Ir7Rh (Fm-3m) by PBEsol+DMFT → electronic heat capacity coefficient γ 21.072 mJ/(mol K²)
MgZr₅Zn₆ (No. 71) by DFT (r2SCAN) → energy above hull 29 meV/atom, cohesive energy 3.53 eV/atom, states at Fermi level 0.52 per eV per atom, unenhanced Sommerfeld coefficient 14.8 mJ/(mol K²), density 6.66 g/cm³
PtSeS (No. 11) by r²SCAN+rVV10 → vibrational entropy (50 K) 8.4 J/(mol K), vibrational entropy (100 K) 26.4 J/(mol K), vibrational entropy (200 K) 61.5 J/(mol K), vibrational entropy (298 K) 87.6 J/(mol K), vibrational entropy (600 K) 137.1 J/(mol K), vibrational entropy (1000 K) 174.9 J/(mol K)
Hf₂TiAuC (No. 123) by DFT (r2SCAN) → energy above hull 64 meV/atom, cohesive energy 6.38 eV/atom, states at Fermi level 0.36 per eV per atom, unenhanced Sommerfeld coefficient 4.30 mJ/(mol K²), density 12.36 g/cm³, formation energy with spin-orbit coupling -0.710 eV/atom